Computed values

When TiHfBr$_{6}$ (space group P$\bar{3}$1m) is calculated with r2SCAN+D3(BJ), the cell volume is 234.3 Å³ and the number of formula units Z is 1.
We ran SevenNet-l3i5 (machine-learned potential) on CSi$_{3}$O$_{8}$ (space group P3m1) and found that its cell volume is 183.8 Å³ and its number of atoms in the cell is 12.
When SnTi$_{2}$N (space group R$\bar{3}$m) is calculated with mBEEF, the cell volume (hexagonal axes, 12 atoms) is 173.6 Å³ and the volume per atom is 14.47 Å³.
We ran PBE on IrBi2 (space group P21/c) and found that its cell volume is 308.2 Å³ and its number of formula units Z is 4.
When Co$_{6}$FeMn (space group P4/mmm) is calculated with optB86b-vdW, the cell volume is 84.21 Å³ and the number of atoms in the cell is 8.
When monoclinic YThAsTe2 (space group P2_1/m, No. 11) is calculated with r2SCAN+rVV10, the cell volume (10 atoms) is 330.4 Å³.
We ran optPBE-vdW on HgCd$_{2}$SeTe$_{2}$ (space group C2) and found that its cell volume is 370.4 Å³ and its number of atoms in the cell is 12.
We ran GFN1-xTB (tight binding) on C5Si7 (space group P3m1) (remark: doubtful: it relaxed to a cell whose proportions differ from the given one's by over 8%) and found that its cell volume (Z = 1) is 160.5 Å³.
When RuFeCo$_{2}$S$_{5}$ (space group I$\bar{4}$) is calculated with r2SCAN+rVV10, the cell volume is 2258 Å³ and the number of formula units Z is 16.
When PtHgS$_{2}$ (space group P2$_{1}$/c) is calculated with r2SCAN, the cell volume (Z = 2) is 169.2 Å³.
We ran optB88-vdW on AgZrNb (space group I4mm) and found that its cell volume (6 atoms) is 116.8 Å³ and its volume per atom is 19.47 Å³.
We ran PBEsol on CuAgI$_{2}$ (space group P3m1) and found that its cell volume (Z = 1) is 118.2 Å³.
When Fe$_{3}$Cm(BO$_{3}$)$_{4}$ (space group R32) is calculated with r2SCAN+U, the cell volume (hexagonal axes) is 609.6 Å³ and the number of atoms in the cell is 60.
We ran SevenNet-0 (machine-learned potential) on Na$_{8}$Rb$_{2}$Cs$_{2}$AsP$_{3}$ (space group Fmm2) (remark: doubtful: it relaxed to a cell whose proportions differ from the given one's by over 8%) and found that its cell volume is 2092 Å³ and its number of atoms in the cell is 64.
We ran r2SCAN on GdIrSi (space group P213) and found that its cell volume (12 atoms) is 244.2 Å³ and its volume per atom is 20.35 Å³.
When RhMn$_{3}$ (space group Pm$\bar{3}$m) is calculated with r2SCAN, the cell volume (4 atoms) is 45.30 Å³ and the volume per atom is 11.32 Å³.
We ran r2SCAN on Ba3SrAl8 (space group R3m) and found that its cell volume (hexagonal axes) is 904.3 Å³, its number of formula units Z is 3 and its volume per atom is 25.12 Å³.
We ran MACE-MPA-0 (machine-learned potential) on Bi2O2Te (space group I4/mmm) and found that its cell volume is 205.7 Å³, its number of formula units Z is 2 and its volume per atom is 20.57 Å³.
We ran r2SCAN+U on CrBa$_{2}$O$_{4}$ (space group Pnma) and found that its cell volume (Z = 4) is 474.3 Å³.
We ran PET-OMat-S (machine-learned potential) on Ba2AgSn2 (space group C2/m) and found that its cell volume is 693.2 Å³, its number of formula units Z is 4 and its volume per atom is 34.66 Å³.
When Al$_{6}$Cu$_{2}$CoRu (space group P3m1) is calculated with AM05, the cell volume is 144.4 Å³ and the number of formula units Z is 1.
When Ga$_{3}$CoTi$_{4}$ (space group P4/mmm) is calculated with PET-OMat-S (machine-learned potential), the cell volume is 121.0 Å³ and the number of atoms in the cell is 8.
We ran r2SCAN on InZnPt$_{2}$Ba (space group I$\bar{4}$m2) and found that its cell volume is 226.4 Å³ and its number of formula units Z is 2.
We ran r2SCAN on ZnZr$_{2}$Sb$_{3}$ (space group P$\bar{4}$m2) and found that its cell volume (Z = 1) is 135.5 Å³ and its volume per atom is 22.59 Å³.